Calculated properties

crystal; space group; theory; result; measured
Al2O3; Pbcn; r2SCAN; "D_calc 4.07 g/cm3; decomposition energy (negative if stable) 101 meV per atom; cohesive energy 6.35 eV per atom"; Al2O3 (phase not stated): density 3.98 g/cm³, cohesive energy 6.386 eV per atom (heats of formation)
PdGeS3; No. 65; r2SCAN; "D_calc 4.20 g/cm3; decomposition energy (negative if stable) 35 meV per atom; cohesive energy 3.77 eV per atom"; PdGeS3 (monoclinic): density 4.298 g/cm³ (X-ray density)
L12 VAl3; -; r2SCAN; "D_calc 3.63 g/cm3; decomposition energy (negative if stable) 131 meV per atom; cohesive energy 4.07 eV per atom"; VAl3 (I4/mmm): density 3.685 g/cm³ (X-ray)
Li6TiSi2O9; No. 36; r2SCAN; "D_calc 2.63 g/cm3; decomposition energy (negative if stable) 30 meV per atom; cohesive energy 5.47 eV per atom"; -
CsCuF4; No. 140; r2SCAN; "D_calc 3.84 g/cm3; decomposition energy (negative if stable) 62 meV per atom; cohesive energy 3.49 eV per atom"; -
Zn2Cr4SeS7; No. 160; r2SCAN; "D_calc 4.18 g/cm3; decomposition energy (negative if stable) 5 meV per atom; cohesive energy 3.91 eV per atom"; -
KBrF4; I4/mcm; r2SCAN; "D_calc 3.08 g/cm3; decomposition energy (negative if stable) -76 meV per atom; cohesive energy 2.69 eV per atom"; -
FrPb2FeO6; Pm; r2SCAN+U; "D_calc 6.46 g/cm3; decomposition energy (negative if stable) 51 meV per atom"; -
YScB4; No. 47; r2SCAN; "D_calc 4.40 g/cm3; decomposition energy (negative if stable) 30 meV per atom; cohesive energy 6.22 eV per atom; DOS at EF 0.30 per eV per atom"; -
TiTa2S6; No. 162; PBE; "D_calc 4.94 g/cm3; decomposition energy (negative if stable) 4 meV per atom; cohesive energy 5.58 eV per atom; DOS at EF 0.42 per eV per atom"; -
NaV2SiO6; No. 5; r2SCAN+U; D_calc 3.61 g/cm3; -
KAs4O6(N3); P6/mmm; r2SCAN+rVV10; "D_calc 3.62 g/cm3; decomposition energy (negative if stable) 93 meV per atom; cohesive energy 4.21 eV per atom"; -
CaAu2S2; No. 141; r2SCAN; "D_calc 7.41 g/cm3; decomposition energy (negative if stable) 82 meV per atom; cohesive energy 3.94 eV per atom"; -
Sc3Ir5B2; No. 127; r2SCAN; "D_calc 13.29 g/cm3; cohesive energy 6.97 eV per atom; DOS at EF 0.14 per eV per atom"; -
Ba9Ca3La4Sb12; No. 146; r2SCAN+rVV10; "D_calc 5.43 g/cm3; cohesive energy 4.11 eV per atom"; -
InZrS2; No. 194; r2SCAN; "D_calc 4.52 g/cm3; cohesive energy 4.82 eV per atom; DOS at EF 0.439 per eV per atom"; -
Ba2ScHO3; No. 107; r2SCAN+rVV10; "D_calc 5.29 g/cm3; decomposition energy (negative if stable) 11 meV per atom; cohesive energy 5.65 eV per atom"; -
NbBC; No. 63; r2SCAN; "D_calc 6.77 g/cm3; cohesive energy 7.11 eV per atom; DOS at EF 0.22 per eV per atom"; -
VF4; I4/mmm; r2SCAN+U+rVV10; D_calc 3.60 g/cm3; VF4 (hexagonal): density 3.25 g/cm³ (X-ray density)
Ni3SiO5; P-31m; r2SCAN+U; D_calc 4.42 g/cm3; -
Th2Pt5In4; No. 156; r2SCAN; "D_calc 13.07 g/cm3; decomposition energy (negative if stable) 69 meV per atom; cohesive energy 5.42 eV per atom; DOS at EF 0.40 per eV per atom"; -
Sc2RuTe2; No. 122; r2SCAN; "D_calc 6.35 g/cm3; decomposition energy (negative if stable) 145 meV per atom; cohesive energy 4.77 eV per atom; DOS at EF 0.09 per eV per atom"; -
LiTl2InCl6; No. 87; r2SCAN+rVV10; "D_calc 4.96 g/cm3; cohesive energy 3.21 eV per atom"; -
K4Au5Sn; No. 8; r2SCAN; "D_calc 7.31 g/cm3; cohesive energy 2.73 eV per atom; DOS at EF 0.29 per eV per atom"; -